DFT results

V5TaC3 (No. 12), (310) surface by DFT-r2SCAN → surface energy per unit area 2.79 J m⁻²